First-principles data

We ran r2SCAN+U, quasi-harmonic to first order, at constant pressure, with the electrons' part, if any on galaxite (manganese aluminate) (MnAl2O4) and found that its r2SCAN+U isobaric heat capacity at room temperature is 121.8 J/(mol K). Experiment gives MnAl2O4 (Fd-3m) a heat capacity of 124.63 J/(mol K) (298 K).

When Al$_{2}$GaNi [Pnma] is calculated with r2SCAN, quasi-harmonic to first order, at constant pressure, with the electrons' part, if any, the C$_{P}$ (r²SCAN, T = 300 K) is 92.8 J/(mol K).

We ran DFT-r2SCAN on Pd$_{4}$PtSn$_{10}$ [R-3m] and found that its energy above the hull (EAH) is 0.0 meV atom⁻¹, its cohesive energy is 4.00 eV atom⁻¹, its DOS at E$_{F}$ is 0.32 per eV per atom, its Sommerfeld constant without mass enhancement is 11.4 mJ/(mol K²), its crystallographic density D$_{x}$ is 8.83 g cm⁻³ and its formation energy with SOC is -0.349 eV atom⁻¹.

When Au$_{5}$Ti [Cmmm] (at 10 GPa) is calculated with PBEsol+DMFT, the electronic heat capacity coefficient is 20.346 mJ/(mol K²).

We ran DFT-r2SCAN on AlBiC$_{2}$Hf$_{4}$ [P-6m2] and found that its energy above the hull (EAH) is 50 meV atom⁻¹, its cohesive energy is 6.52 eV atom⁻¹, its DOS at E$_{F}$ is 0.26 per eV per atom, its Sommerfeld constant without mass enhancement is 4.96 mJ/(mol K²), its crystallographic density D$_{x}$ is 11.68 g cm⁻³ and its formation energy with SOC is -0.691 eV atom⁻¹.

When Al$_{3}$BTa$_{5}$ [P6$_{3}$/mcm] is calculated with DFT-r2SCAN, the energy above the hull (EAH) is 0.0 meV atom⁻¹, the cohesive energy is 6.75 eV atom⁻¹, the DOS at E$_{F}$ is 0.24 per eV per atom, the Sommerfeld constant without mass enhancement is 5.04 mJ/(mol K²), the crystallographic density D$_{x}$ is 11.8 g cm⁻³ and the formation energy with SOC is -0.455 eV atom⁻¹.

When CoCuRhTa [F-43m] is calculated with PBEsol+DMFT, the electronic heat capacity coefficient is 3.536 mJ/(mol K²).

We ran DFT-PBEsol on CdMg$_{2}$S$_{3}$ [I-4m2] and found that its minimum optical phonon frequency ω$_{min}$ at the Γ point (imaginary modes negative) is 67.51 cm^-1, its average linear thermal expansion coefficient at room temperature is 4.311 10⁻⁶/K, its Grüneisen constant γ at room temperature is 0.480, its C$_{p}$ at room temperature is 134.22 J/(mol K) and its S(298.15 K) is 175.92 J/(mol K).